First-principles data

InUBr5 in No. 15 by r2SCAN+U shifted to the HSE06 gap -> RI (long-wavelength limit) 1.94, high-frequency dielectric constant 3.76, refractive index at a wavelength of 589 nm 2.03, Δn (long-wavelength limit) 0.120, birefringence at 589 nm 0.157, direct absorption onset at α = 1 μm⁻¹ 2.72 eV
Ba2CaUO6 in No. 12 by r2SCAN shifted to the HSE06 gap + SOC -> RI (long-wavelength limit) 1.94, high-frequency dielectric constant 3.77, refractive index at a wavelength of 589 nm 1.98, Δn (long-wavelength limit) 0.021, birefringence at 589 nm 0.022, ν_d 36
In2WO6 in No. 19 by r2SCAN shifted to the HSE06 gap -> RI (long-wavelength limit) 2.17, high-frequency dielectric constant 4.71, refractive index at a wavelength of 589 nm 2.25, Δn (long-wavelength limit) 0.039, birefringence at 589 nm 0.038, ν_d 21
Ca2LuBiO6 in No. 14 by r2SCAN shifted to the HSE06 gap -> RI (long-wavelength limit) 2.01, high-frequency dielectric constant 4.05, refractive index at a wavelength of 589 nm 2.07, Δn (long-wavelength limit) 0.018, birefringence at 589 nm 0.019, ν_d 22
platinum(IV) pyrophosphate in No. 2 by r2SCAN shifted to the HSE06 gap -> RI (long-wavelength limit) 1.89, high-frequency dielectric constant 3.57, refractive index at a wavelength of 589 nm 1.94, Δn (long-wavelength limit) 0.110, birefringence at 589 nm 0.135, ν_d 22
C24H26N4 in No. 2 by r2SCAN+rVV10 shifted to the HSE06 gap -> RI (long-wavelength limit) 1.82, high-frequency dielectric constant 3.29, refractive index at a wavelength of 589 nm 1.88, Δn (long-wavelength limit) 0.503, birefringence at 589 nm 0.601, ν_d 15
HfNb3O6 in No. 148 by r2SCAN shifted to the HSE06 gap -> RI (long-wavelength limit) 2.65, high-frequency dielectric constant 7.01, refractive index at a wavelength of 589 nm 2.99, Δn (long-wavelength limit) 0.022, birefringence at 589 nm 0.062, direct absorption onset at α = 1 μm⁻¹ 2.23 eV
CsVI3 in No. 194 by r2SCAN+U+rVV10 shifted to the HSE06 gap -> RI (long-wavelength limit) 1.98, high-frequency dielectric constant 3.91, refractive index at a wavelength of 589 nm 2.03, Δn (long-wavelength limit) 0.026, birefringence at 589 nm 0.031, ν_d 24
C14H10Au2CuN6 in P21/c by r2SCAN+rVV10 shifted to the HSE06 gap -> RI (long-wavelength limit) 1.76, high-frequency dielectric constant 3.10, refractive index at a wavelength of 589 nm 1.79, Δn (long-wavelength limit) 0.096, birefringence at 589 nm 0.105, ν_d 34
Na2Rh2US6 in No. 12 by r2SCAN shifted to the HSE06 gap -> RI (long-wavelength limit) 2.74, high-frequency dielectric constant 7.50, refractive index at a wavelength of 589 nm 3.12, Δn (long-wavelength limit) 0.497, birefringence at 589 nm 0.986, direct absorption onset at α = 1 μm⁻¹ 1.83 eV
C11H10N4O3S2 in No. 2 by r2SCAN+rVV10 shifted to the HSE06 gap -> RI (long-wavelength limit) 1.83, high-frequency dielectric constant 3.36, refractive index at a wavelength of 589 nm 1.90, Δn (long-wavelength limit) 0.469, birefringence at 589 nm 0.578, ν_d 14
Ag3FeF8 in No. 1 by r2SCAN+U shifted to the HSE06 gap -> RI (long-wavelength limit) 2.48, high-frequency dielectric constant 6.14, refractive index at a wavelength of 589 nm 0.99, Δn (long-wavelength limit) 1.126, birefringence at 589 nm 1.070, direct absorption onset at α = 1 μm⁻¹ 1.07 eV
silicon(IV) oxide in No. 46 by r2SCAN shifted to the HSE06 gap -> RI (long-wavelength limit) 1.39, high-frequency dielectric constant 1.93, refractive index at a wavelength of 589 nm 1.40, Δn (long-wavelength limit) 0.001, birefringence at 589 nm 0.001, ν_d 87; vs expt.: SiO2 (amorphous): electronic permittivity 2.098 (extrapolated from visible refractive index, refractive index dispersion); SiO2 (amorphous, fused silica): refractive index 1.45 (visible); SiO2 (quartz, P3121): size of the birefringence 0.009 (amethyst quartz)
Rb2OsBr4Cl2 in No. 12 by r2SCAN+rVV10 shifted to the HSE06 gap -> RI (long-wavelength limit) 2.01, high-frequency dielectric constant 4.05, refractive index at a wavelength of 589 nm 2.18, Δn (long-wavelength limit) 0.035, birefringence at 589 nm 0.217, direct absorption onset at α = 1 μm⁻¹ 2.04 eV
MgNb2O4 in No. 57 by r2SCAN shifted to the HSE06 gap -> RI (long-wavelength limit) 2.75, high-frequency dielectric constant 7.56, refractive index at a wavelength of 589 nm 3.09, Δn (long-wavelength limit) 0.911, birefringence at 589 nm 1.308, direct absorption onset at α = 1 μm⁻¹ 2.41 eV
CaTi2O4 in Pnma by r2SCAN+U shifted to the HSE06 gap -> RI (long-wavelength limit) 2.15, high-frequency dielectric constant 4.62, refractive index at a wavelength of 589 nm 2.27, Δn (long-wavelength limit) 0.074, birefringence at 589 nm 0.134, direct absorption onset at α = 1 μm⁻¹ 2.31 eV
fluorite neptunia by r2SCAN shifted to the HSE06 gap -> RI (long-wavelength limit) 2.28, high-frequency dielectric constant 5.20, refractive index at a wavelength of 589 nm 2.40, ν_d 9.8, direct absorption onset at α = 1 μm⁻¹ 3.01 eV, computed absorption onset relative to the band gap 0.30 eV
C15H18Cl2O in No. 5 by r2SCAN+rVV10 shifted to the HSE06 gap -> RI (long-wavelength limit) 1.70, high-frequency dielectric constant 2.88, refractive index at a wavelength of 589 nm 1.73, Δn (long-wavelength limit) 0.121, birefringence at 589 nm 0.132, ν_d 34
ordered PbTe0.5S0.5 in No. 166 by r2SCAN shifted to the HSE06 gap + SOC -> RI (long-wavelength limit) 5.12, high-frequency dielectric constant 26.2, refractive index at a wavelength of 589 nm 5.33, Δn (long-wavelength limit) 0.164, birefringence at 589 nm 0.260, direct absorption onset at α = 1 μm⁻¹ 0.31 eV
TlVCl4 in No. 141 by r2SCAN+U+rVV10 shifted to the HSE06 gap -> RI (long-wavelength limit) 1.78, high-frequency dielectric constant 3.16, refractive index at a wavelength of 589 nm 1.83, Δn (long-wavelength limit) 0.046, birefringence at 589 nm 0.053, ν_d 20
AgPdCrO4 in No. 74 by r2SCAN+U shifted to the HSE06 gap -> RI (long-wavelength limit) 3.01, high-frequency dielectric constant 9.06, refractive index at a wavelength of 589 nm 3.91, Δn (long-wavelength limit) 0.104, birefringence at 589 nm 0.454, direct absorption onset at α = 1 μm⁻¹ 1.60 eV
C5H11NO5S in P-1 by r2SCAN+rVV10 shifted to the HSE06 gap -> RI (long-wavelength limit) 1.58, high-frequency dielectric constant 2.51, refractive index at a wavelength of 589 nm 1.59, Δn (long-wavelength limit) 0.055, birefringence at 589 nm 0.056, ν_d 78
Na2HfI6 in R-3 by r2SCAN+rVV10 shifted to the HSE06 gap -> RI (long-wavelength limit) 2.11, high-frequency dielectric constant 4.44, refractive index at a wavelength of 589 nm 2.24, Δn (long-wavelength limit) 0.018, birefringence at 589 nm 0.032, ν_d 9.7
Rb2BaCr2O8 in No. 166 by r2SCAN shifted to the HSE06 gap -> RI (long-wavelength limit) 1.92, high-frequency dielectric constant 3.69, refractive index at a wavelength of 589 nm 1.98, Δn (long-wavelength limit) 0.010, birefringence at 589 nm 0.013, ν_d 22